DFT results

Compound & Symmetry & System & experimental value & Theory & Remark & Result \\
\hline
Ca$_{2}$LiSbO & P4/mmm, tetragonal & - & - & PBEsol+D3 & - & enthalpy of formation -1.95 eV atom⁻¹ \\
Au$_{2}$Sb & Cmcm, orthorhombic & - & - & r2SCAN meta-GGA & - & DOS at the Fermi level 0.38 per eV per atom \\
In$_{2}$Zn$_{3}$N$_{4}$ & I4/mmm, tetragonal & - & - & r2SCAN meta-GGA & - & V/N 14.3 Å³ per atom \\
In4Ga3P2As5 & R3m & - & - & DFT (PBEsol) & - & min. optical phonon freq. at Γ (imag. as negative) 27.88 cm-1; lattice thermal conductivity at 300 K, averaged over x, y and z 12.35 W/(m·K); κ$_{lat}$ ⊥ c at 300 K 13.22 W/(m·K); c-axis κ$_{lat}$ at 300 K 10.62 W/(m·K); Tr(κ$_{L}$)/3 at 300 K with zero isotopic mass variance 12.42 W/(m·K) \\
PbCa$_{3}$Te$_{4}$ & Cmmm, orthorhombic & - & - & r2SCAN+rVV10 & - & V/N 32.7 Å³ per atom \\
SnInPd$_{2}$Sr & P4/nmm, tetragonal & - & - & r2SCAN meta-GGA & - & Bader partial charge averaged over Sr sites 1.43 e; Bader partial charge averaged over Pd sites -0.91 e; Bader partial charge averaged over In sites 0.22 e; Bader partial charge averaged over Sn sites 0.17 e \\
Ti$_{4}$GeSi$_{7}$ & P$\bar{1}$, triclinic & single phosphorus impurity atom & - & r2SCAN meta-GGA & it replaces Ge; with a chemical potential of 0.0 eV for the replaced atom & solution energy referenced to the solute's elemental chemical potential -0.37 eV \\
Sn$_{2}$CdMgP$_{4}$ & I$\bar{4}$, tetragonal & - & - & GW (G0W0 from r2SCAN) & - & calculated E$_{g}$ (direct) 1.78 eV; Z$_{VBM}$ 0.76; QP renormalization factor Z$_{CBM}$ 0.78; calculated band gap with SOC 1.77 eV; calculated smallest direct gap including spin–orbit coupling (SOC) 1.77 eV \\
Cr$_{2}$Ge$_{2}$O$_{7}$ & C2/m, monoclinic & - & - & r2SCAN+U & - & stiffness matrix element C$_{46}$ 14.9 GPa \\
alpha-PbO2-type germanium dioxide & - & - & - & r2SCAN meta-GGA & - & average phonon frequency of the Ge atoms 287 cm-1; average phonon frequency of the O atoms 541 cm-1 \\
CoCu7 & Fm-3m & - & - & TM & not the ground state & net magnetization 0.17 μ_B/atom \\
Cu$_{2}$O$_{5}$P & Pnnm, orthorhombic & - & - & r2SCAN meta-GGA & has imaginary modes; without LO-TO splitting & highest-frequency Γ mode without LO–TO splitting 1076 cm-1 \\
PbLa$_{2}$Sb & Cmcm, orthorhombic & - & - & r2SCAN+rVV10 & - & Bader partial charge averaged over La sites 1.46 e; Bader partial charge averaged over Pb sites -1.25 e; Bader partial charge averaged over Sb sites -1.67 e \\
Pd$_{40}$Mg$_{8}$Sb$_{7}$P & I4/mmm, tetragonal & - & - & r2SCAN meta-GGA & - & density 9.51 g/cc; energy relative to competing phases 9 meV per atom; E$_{coh}$ 4.06 eV atom⁻¹; total DOS at the Fermi energy 0.25 per eV per atom \\
FeSbSe & P2$_{1}$/c, monoclinic & -2.4% biaxial strain in the (001) plane & - & HSE06 hybrid DFT & - & calculated direct gap E$_{g}$,dir 1.618 eV; E$_{strain}$ 19.94 meV per atom; average in-plane normal stress (+ tensile, − compressive) -7.867 GPa \\
V2MoO8 & Cmm2 & -2% biaxial strain in the (001) plane & - & DFT-LDA & doubtful: it relaxed to a cell whose proportions differ from the given one's by over 8% & calculated energy band gap 0.54 eV \\
Cu$_{2}$Rb$_{2}$SSe & Amm2, orthorhombic & on the lattice of Cs2Cu2SSe & - & r2SCAN meta-GGA & - & mean distance to the closest neighbouring atom 2.654 Å; mean bond length between the Rb site and its 9 nearest neighbours 3.725 Å \\
infinite-layer SrFeO2 & P4/mmm & (112) surface & - & r2SCAN meta-GGA & - & surface energy σ 0.89 J/m² \\
IrTiO$_{4}$ & Cmmm, orthorhombic & (010) face & - & r2SCAN meta-GGA & - & workfunction 5.98 eV \\
CoZrHf & Fddd, orthorhombic & - & - & r2SCAN meta-GGA & - & d$_{NN}$(Hf–Co) 2.67 Å; d$_{NN}$(Zr–Co) 2.69 Å \\
κ-alumina & - & - & Al2O3 (corundum, R-3c): bulk modulus = 251 GPa & r2SCAN meta-GGA & - & incompressibility 223 GPa \\
C$_{32}$H$_{28}$Cl$_{2}$CuN$_{4}$ & P$\bar{1}$, triclinic & - & - & r2SCAN+rVV10 & - & C 2p orbital occupancy per atom 2.8; band center ε_2p − E$_{VBM}$ of occupied C states -5.14 eV; Cl 3p orbital occupancy per atom 5.6; band center ε_3p − E$_{VBM}$ of occupied Cl states -1.56 eV \\
2H-tungsten disulfide & P6$_{3}$/mmc, hexagonal & C–vacancy defect pair (CS–VS) & - & HSE06 hybrid DFT & - & binding energy (isolated defects minus complex) for Fermi level at the valence band maximum 1.24 eV; binding energy (isolated defects minus complex) for Fermi level in the middle of the gap 1.01 eV; binding energy (isolated defects minus complex) for neutral defects 1.24 eV \\
Hg$_{4}$Cd$_{2}$MgTe$_{7}$ & P1, triclinic & In replacing Hg (InHg) (site 2 of 4), 1 in 8 & - & DFT (PBEsol) & doubtful & energy of substitution 0.11 eV \\
NbAgRb$_{2}$Se$_{4}$ & Fddd, orthorhombic & - & - & r2SCAN+rVV10 & - & calculated E$_{g}$ (direct) 2.08 eV \\
BeSiP2 & I-42d & electrons & - & r2SCAN+SOC & - & thermopower S with 1e+18 carriers/cm³ at 900 K -644 μV/K; thermopower S with 1e+19 carriers/cm³ at 900 K -446 μV/K; thermopower S with 1e+20 carriers/cm³ at 900 K -254 μV/K; thermopower S with 1e+21 carriers/cm³ at 900 K -104 μV/K \\
CsTlHgCl4 & P21/m & - & - & HSE06 hybrid DFT & - & calculated energy band gap 3.86 eV \\
NpInFeO$_{6}$ & P4$_{2}$nm, tetragonal & - & - & r2SCAN+U & - & opposite-spin valence band edge below the VBM 0.33 eV; absolute difference between majority- and minority-spin CBM energies 0.21 eV \\
CuBS2 & I-42d & - & - & r2SCAN meta-GGA & - & temperature coefficient of the valence band edge at 300 K (fixed lattice) -0.05 meV/K; VBM ZPR (fixed lattice) 18 meV; VBM renormalization at 300 K without thermal expansion 3 meV \\
CuIrMg$_{4}$ & I422, tetragonal & at 2.5 GPa & - & r2SCAN meta-GGA & - & min. optical phonon freq. at Γ (imag. as negative) 100.3 cm-1 \\
Mg2Ni3Ir & P63/mmc & - & - & r2SCAN meta-GGA & - & absorption cross section per unit volume of a small sphere in water from 400 to 700 nm 15 μm²/μm³; absorption cross section per unit volume of a small sphere in water from 700 to 1350 nm 4.0 μm²/μm³ \\
K$_{2}$SnN$_{6}$H$_{12}$ & R$\bar{3}$, rhombohedral & - & - & r2SCAN meta-GGA & - & m$_{e}$* (∥ ab) 0.47 m0; effective electron mass in the c direction 0.45 m0 \\